Simulation summary

At the r²SCAN level, orthorhombic Ba$_{3}$Hf$_{5}$O$_{13}$ [Pmma, No. 51] shows a conventional cell volume (42 atoms) of 600.6 Å³.
According to r²SCAN, tetragonal FePtAl$_{2}$ [P4/mmm, No. 123] has a conventional cell volume (4 atoms) of 53.52 Å³.
At the PET-OMat-S (machine-learned potential) level, tetragonal La$_{2}$TiScO$_{6}$ [P4/mmm, No. 123] shows a conventional cell volume (Z = 1) of 129.7 Å³.
At the HSE06 level, cubic CsAlSiO$_{4}$ [F$\bar{4}$3m, No. 216] shows a conventional cell volume (28 atoms) of 469.3 Å³.
At the r2SCAN+rVV10 level, trigonal CsRb$_{2}$As [P$\bar{3}$m1, No. 164] shows a conventional cell volume of 346.0 Å³ and a number of atoms in the cell of 8.
At the r²SCAN level, tetragonal Cu$_{2}$ZnSnSe$_{4}$ [I$\bar{4}$2m, No. 121] shows a conventional cell volume (16 atoms) of 369.6 Å³.
According to SevenNet-l3i5 (machine-learned potential), rhombohedral SrTiO$_{3}$ [R3m, No. 160] has a conventional cell volume (hexagonal axes) of 185.6 Å³ and a number of atoms in the cell of 15.
According to MACE-MPA-0 (machine-learned potential), hexagonal Ru$_{2}$Cu$_{3}$Al$_{3}$ [P$\bar{6}$m2, No. 187] has a conventional cell volume (8 atoms) of 116.8 Å³ and a volume per atom of 14.60 Å³.
According to PBEsol, monoclinic Pt$_{3}$S$_{4}$Te$_{2}$ [C2/m, No. 12] has a conventional cell volume of 368.0 Å³ and a number of formula units Z of 2.
At the SevenNet-0+D3(BJ) (machine-learned potential) level, GeZrF6 [Cmme] shows a conventional cell volume of 434.1 Å³ and a number of formula units Z of 4.
According to PET-OMAD-S (machine-learned potential), rhombohedral TeO$_{3}$ [R$\bar{3}$c, No. 167] has a conventional cell volume (hexagonal axes) of 293.5 Å³, a number of atoms in the cell of 24 and a volume per atom of 12.23 Å³.
According to LDA, trigonal Ga$_{4}$Al$_{2}$N$_{3}$P$_{3}$ [P3m1, No. 156] has a conventional cell volume of 180.8 Å³, a number of atoms in the cell of 12 and a volume per atom of 15.07 Å³.